{"formula": "Cd₈S₂Se₅Te", "sg": "Cm", "case": "neutral Se vacancy defect (VSe) (site 2 of 5), 32-atom host supercell, chemical potentials taken from the elemental phases", "xc": "DFT (LDA)", "remark": "doubtful: it includes the strain energy of another functional's geometry", "defect formation energy [eV]": 3.2}
{"formula": "PtGe2Te2S2", "sg": "C2/m", "case": "at 600 K", "xc": "r²SCAN+rVV10", "κ_lat (a axis) [W/mK]": 6.2, "b-axis lattice thermal conductivity [W/mK]": 8.2, "lattice thermal conductivity along the c axis [W/mK]": 2.0}
{"formula": "Co₅AlO₈ (cobalt aluminum oxide)", "sg": "R3̄m", "xc": "r²SCAN+U", "E above hull [meV per atom]": 0.0, "volumetric mass density [g/cc]": 5.64}
{"formula": "TiN (001)/corundum-type Al₂O₃ (011̄2) interface", "xc": "r²SCAN+rVV10", "remark": "this method failed a lab check: a work of adhesion's change between two substrates", "interface separation energy [J/m^2]": 0.95, "min(W_sep, 2γ_metal) [J/m^2]": 0.95, "Young's contact angle [degrees]": 118}
{"formula": "C₁₂H₁₀Dy₂O₁₆", "sg": "P1̄", "xc": "r²SCAN+rVV10", "m_h* (11° from a) [mₑ]": 2.2, "hole effective mass at 5° from [111] [mₑ]": 6.2}
{"formula": "BaGe₂S₅", "sg": "Fd3̄m", "xc": "r²SCAN+rVV10 and r²SCAN", "Tr(ε_∞)/3": 4.73}
{"formula": "ErAcO₃ (erbium actinium oxide)", "sg": "Pnma", "xc": "DFT-r2SCAN", "hole effective mass along the c axis [mₑ]": 2.2, "hole effective mass along the a axis [mₑ]": 3.9, "m_h* along b [mₑ]": 4.8}
{"formula": "Sc-Ti-Ga compound ScTi₅Ga₃", "sg": "P6₃/mcm", "xc": "DFT-r2SCAN", "main component V_zz of the EFG tensor at Sc [×10²¹ V/m²]": 2.14, "η_Q(Sc)": 0.00, "absolute value of eQV_zz/h at the scandium nucleus [MHz]": 11.4, "highest nuclear quadrupole resonance frequency of scandium [MHz]": 2.44, "main component V_zz of the EFG tensor at Ga [×10²¹ V/m²]": 3.05, "η_Q(Ga)": 0.81}
{"formula": "Ca₂Pt₆AsP", "sg": "Pmmn", "xc": "DFT-r2SCAN", "main component V_zz of the EFG tensor at Ca [×10²¹ V/m²]": 0.52, "η_Q(Ca)": 0.07, "absolute value of eQV_zz/h at the calcium nucleus [MHz]": 0.514, "highest nuclear quadrupole resonance frequency of calcium [MHz]": 0.110, "main component V_zz of the EFG tensor at As [×10²¹ V/m²]": -3.81, "η_Q(As)": 0.68}
{"formula": "Co₂FeAl (111) [Fm3̄m]/BaSe (100) [Fm3̄m] interface", "xc": "r²SCAN+rVV10", "remark": "this method failed a lab check: work of separation", "work of separation per unit area [J/m^2]": 1.06}
{"formula": "Tl₂WBr₆ (thallium tungsten bromide)", "sg": "I4/m", "xc": "r²SCAN+U+rVV10", "CBM effective mass [mₑ]": 3.60}
{"formula": "Ac₂MgRuO₆ (actinium magnesium ruthenium oxide)", "sg": "Fm3̄m", "xc": "r²SCAN shifted to the HSE06 gap", "direct-transition absorption coefficient α(589 nm) [per μm]": 82, "ideal solar cell efficiency for a 0.5 μm thick absorber with direct absorption only [%]": 13.2}
{"formula": "FePdTeO₆", "sg": "C2", "xc": "r²SCAN+U", "magnetic moment [Bohr magnetons per atom]": 0.0}
{"formula": "C₁₁H₂₃N₃OS₂", "sg": "P1̄", "xc": "r²SCAN+rVV10 shifted to the HSE06 gap", "n(589 nm) nearly ⊥ ab": 1.67, "refractive index for 589 nm light polarised at an angle of 39° to the a-axis": 1.78, "real part of the refractive index at 589 nm with the electric field 35° off the b axis": 1.84}
{"formula": "ScRh₃Ge₂ (scandium rhodium germanide)", "sg": "P6₃/mmc", "xc": "phonons alone in r²SCAN, at 300 K", "conduction-electron mean free path at room temperature calculated with r2SCAN plus any correction for spin-orbit interaction [nm]": 11.3, "ρ_ph(300 K) [μΩ·cm]": 11.61}
{"formula": "BaSe3", "sg": "P21212", "xc": "r²SCAN+rVV10", "smallest selenium–selenium separation d_min [Å]": 2.39, "shortest Ba–Se distance [Å]": 3.34}
{"formula": "Pd-Cu-Zn compound Pd₆Cu₂Zn", "sg": "C2/m", "xc": "DFT-r2SCAN", "⟨V_Bader⟩(Pd) [Å3]": 15.4, "⟨V_Bader⟩(Cu) [Å3]": 11.3, "⟨V_Bader⟩(Zn) [Å3]": 11.0}
{"formula": "chalcopyrite InGaP₂", "sg": "I4̄2d", "case": "P antisite on the In site (PIn), in the growth environment that most promotes this defect", "xc": "r²SCAN with HSE06 band edges", "E_f(q = +2, E_F = E_VBM) [eV]": 0.19, "E_f(q = +1, E_F = E_VBM) [eV]": 0.94, "E_f(q = 0, E_F = E_VBM) [eV]": 2.04, "E_f(q = -1, E_F = E_VBM) [eV]": 3.70, "E_f(q = -2, E_F = E_VBM) [eV]": 5.76}
{"formula": "PtCrRhO₆ (platinum chromium rhodium oxide)", "sg": "P3̄1c", "xc": "DFT-r2SCAN", "shear modulus G [GPa]": 104, "Young's modulus of elasticity [GPa]": 272, "transverse contraction ratio": 0.31, "volumetric mass density [g/cc]": 8.20, "modulus of hydrostatic compression [GPa]": 236, "A^U": 0.96}
{"formula": "SrLa2AlN", "sg": "P4/mmm", "xc": "r²SCAN+rVV10", "shear modulus G [GPa]": 40.7, "Young's modulus of elasticity [GPa]": 100, "transverse contraction ratio": 0.23, "volumetric mass density [g/cc]": 5.03, "modulus of hydrostatic compression [GPa]": 61.1, "A^U": 0.06}
{"formula": "Ta3CuAl2C", "sg": "Fd-3m", "xc": "DFT-r2SCAN", "absolute value of eQV_zz/h at the copper nucleus [MHz]": 10.3, "highest nuclear quadrupole resonance frequency of copper [MHz]": 5.14, "main component V_zz of the EFG tensor at Al [×10²¹ V/m²]": 0.04, "η_Q(Al)": 0.00, "absolute value of eQV_zz/h at the aluminum nucleus [MHz]": 0.147, "highest nuclear quadrupole resonance frequency of aluminum [MHz]": 0.044}
{"formula": "Ga₄Sb₃As", "sg": "I4̄2m", "xc": "Meep, on r²SCAN with the gap of HSE06", "WGP extinction ratio at 365 nm [dB]": 33.3, "wire grid polarizer transmission (365 nm) [%]": 61}
{"formula": "Na3Ca3AlP4", "sg": "P63mc", "case": "Sb substituting for P (4-fold site), 1 in 16", "xc": "RS-DDH", "theoretical widest gap in the density of states around E_F [eV]": 1.904, "theoretical energy of the lowest unoccupied state relative to the highest occupied state [eV]": 1.904}
{"formula": "Al₄Sb₃As", "sg": "P4̄3m", "xc": "strained cells' levels (r²SCAN, without spin-orbit coupling)", "electron deformation potential [eV]": 1.0}